Calculated properties

MnP (manganese phosphide) [No. 62]
functional: CHGNet 0.3.0 (machine-learned potential)
cell volume (Z = 4): 95.16 Å³

LiSr<sub>4</sub>AsSe<sub>3</sub> [No. 156]
functional: DFT-r2SCAN
cell volume: 257.4 Å³
number of atoms in the cell: 9

W-Ir-Cu compound WIr<sub>2</sub>Cu [No. 139]
functional: DFT-PBEsol
cell volume (8 atoms): 110.5 Å³

RbCuO<sub>2</sub> (rubidium copper oxide) [No. 15]
functional: MACE-MPA-0 (machine-learned potential)
cell volume: 327.7 Å³
number of atoms in the cell: 16
volume per atom: 20.48 Å³